{"compound": "Hf5NiRu4", "space_group": "No. 123", "system": "(110) surface plane, film thickness 6.8 Å", "method": "r²SCAN+rVV10", "E_surf [J/m^2]": 2.59}
{"compound": "Au2Mg3Sn", "space_group": "No. 123", "method": "r²SCAN", "Au 5d projected DOS at the Fermi level (states/eV per Au atom)": 0.045, "Sn 5s projected DOS at the Fermi level (states/eV per Sn atom)": 0.080, "Sn 5p projected DOS at the Fermi level (states/eV per Sn atom)": 0.45}
{"compound": "Gd4O12Zr3", "space_group": "No. 2", "method": "r²SCAN", "r.m.s. amplitude of vibration of gadolinium parallel to the a axis at 298 K [Å]": 0.065, "rms displacement u_rms of Gd along [010] at T = 298 K [Å]": 0.060, "root-mean-square displacement of gadolinium along the c axis at 298 K [Å]": 0.064, "r.m.s. amplitude of vibration of zirconium parallel to the a axis at 298 K [Å]": 0.058, "rms displacement u_rms of Zr along [010] at T = 298 K [Å]": 0.059, "root-mean-square displacement of zirconium along the c axis at 298 K [Å]": 0.066}
{"compound": "F6NaRb4", "space_group": "No. 167", "method": "r²SCAN", "net magnetic moment μ [μ_B/atom]": 0.09}